First-principles data

YCuZn11 (#12)
functional: r2SCAN meta-GGA
elastic constant (C11): 140 GPa
elastic constant (C12): 70.6 GPa
elastic constant (C13): 66.3 GPa
elastic constant (C22): 171 GPa
elastic constant (C23): 67.2 GPa
elastic constant (C33): 170 GPa

LaMgNi2As2 (#164)
functional: r2SCAN meta-GGA
elastic constant (C11): 213 GPa
elastic constant (C12): 74.2 GPa
elastic constant (C13): 70.5 GPa
elastic constant (C33): 142 GPa
elastic constant (C44): 53.9 GPa
elastic constant (C14): 26.2 GPa

barium iridate (#186)
functional: r2SCAN meta-GGA
elastic constant (C11): 109 GPa
elastic constant (C12): 64.8 GPa
elastic constant (C13): 16.2 GPa
elastic constant (C33): 209 GPa
elastic constant (C44): 0.7 GPa

Y3PtGe3 (#12)
functional: r2SCAN meta-GGA
elastic constant (C44): 69.6 GPa
elastic constant (C55): 47.3 GPa
elastic constant (C66): 60.6 GPa
elastic constant (C15): 0.7 GPa
elastic constant (C25): 7.3 GPa
elastic constant (C35): 6.7 GPa

Gd2W4O15 (#14)
functional: r2SCAN meta-GGA
elastic constant (C46): -4.5 GPa

Sr2CuO2F2 (#139)
functional: r2SCAN meta-GGA
elastic constant (C11): 183 GPa
elastic constant (C12): 103 GPa
elastic constant (C13): 50.6 GPa
elastic constant (C33): 161 GPa
elastic constant (C44): 42.5 GPa
elastic constant (C66): 79.1 GPa

Ta2AuC (P63/mmc)
functional: r2SCAN meta-GGA
elastic constant (C11): 346 GPa
elastic constant (C12): 160 GPa
elastic constant (C13): 177 GPa
elastic constant (C33): 370 GPa
elastic constant (C44): 88.1 GPa

FeCr2Ti3(PO4)6 (#1)
functional: r2SCAN+U
elastic constant (C44): 57.2 GPa
elastic constant (C55): 53.3 GPa
elastic constant (C66): 54.7 GPa
elastic constant (C14): -2.3 GPa
elastic constant (C15): 12.8 GPa
elastic constant (C16): -1.8 GPa

Ca4Mg3FeSi8O24 (P1)
functional: r2SCAN+U
elastic constant (C11): 238 GPa
elastic constant (C12): 66.6 GPa
elastic constant (C13): 64.8 GPa
elastic constant (C22): 213 GPa
elastic constant (C23): 77.1 GPa
elastic constant (C33): 208 GPa

Cu3AuF8 (#2)
functional: r2SCAN meta-GGA
elastic constant (C45): -0.4 GPa
elastic constant (C46): -12.3 GPa
elastic constant (C56): 4.3 GPa

ScHfPd6 (#123)
functional: r2SCAN meta-GGA
elastic constant (C11): 258 GPa
elastic constant (C12): 139 GPa
elastic constant (C13): 134 GPa
elastic constant (C33): 256 GPa
elastic constant (C44): 102 GPa
elastic constant (C66): 104 GPa

TiAgIn (#63)
functional: r2SCAN meta-GGA
elastic constant (C44): 40.0 GPa
elastic constant (C55): 41.7 GPa
elastic constant (C66): 23.6 GPa

Sc2W2C3 (C2/m)
functional: r2SCAN meta-GGA
elastic constant (C46): -10.5 GPa

MgHfIrPd (#216)
functional: r2SCAN meta-GGA
elastic constant (C11): 191 GPa
elastic constant (C12): 157 GPa
elastic constant (C44): 73.2 GPa

alpha-lithium amide
functional: r2SCAN meta-GGA
elastic constant (C11): 50.1 GPa
elastic constant (C12): 14.1 GPa
elastic constant (C13): 19.8 GPa
elastic constant (C33): 50.7 GPa
elastic constant (C44): 14.6 GPa
elastic constant (C66): 22.1 GPa

MgV6O5F19 (P1)
functional: r2SCAN+U+rVV10
elastic constant (C44): 15.5 GPa
elastic constant (C55): 20.3 GPa
elastic constant (C66): 49.3 GPa
elastic constant (C14): 1.9 GPa
elastic constant (C15): 1.9 GPa
elastic constant (C16): -2.2 GPa

Cu3MgV4O14 (#1)
functional: r2SCAN meta-GGA
elastic constant (C45): -10.6 GPa
elastic constant (C46): 1.5 GPa
elastic constant (C56): 3.4 GPa

RuAsTe (P21/c)
functional: r2SCAN meta-GGA
elastic constant (C46): -21.4 GPa

La2AgInS5 (#36)
functional: r2SCAN meta-GGA
elastic constant (C11): 135 GPa
elastic constant (C12): 47.6 GPa
elastic constant (C13): 51.4 GPa
elastic constant (C22): 89.5 GPa
elastic constant (C23): 42.4 GPa
elastic constant (C33): 98.3 GPa

MgCdO2 (R-3m)
functional: r2SCAN meta-GGA
elastic constant (C11): 259 GPa
elastic constant (C12): 96.2 GPa
elastic constant (C13): 97.2 GPa
elastic constant (C33): 293 GPa
elastic constant (C44): 67.4 GPa
elastic constant (C14): -5.5 GPa

Li7SbO6 (#146)
functional: r2SCAN meta-GGA
elastic constant (C11): 169 GPa
elastic constant (C12): 60.2 GPa
elastic constant (C13): 61.9 GPa
elastic constant (C33): 181 GPa
elastic constant (C44): 77.0 GPa
elastic constant (C14): 8.8 GPa

Ti2ZnN (P63/mmc)
functional: r2SCAN meta-GGA
elastic constant (C11): 316 GPa
elastic constant (C12): 75.9 GPa
elastic constant (C13): 81.0 GPa
elastic constant (C33): 273 GPa
elastic constant (C44): 88.5 GPa

Ti9ZnGa2 (#123)
functional: r2SCAN meta-GGA
elastic constant (C11): 165 GPa
elastic constant (C12): 79.4 GPa
elastic constant (C13): 87.2 GPa
elastic constant (C33): 171 GPa
elastic constant (C44): 85.5 GPa
elastic constant (C66): 85.1 GPa

Sc2Cr4Si5 (#72)
functional: r2SCAN meta-GGA
elastic constant (C11): 291 GPa
elastic constant (C12): 48.7 GPa
elastic constant (C13): -5.1 GPa
elastic constant (C22): 303 GPa
elastic constant (C23): 17.4 GPa
elastic constant (C33): 255 GPa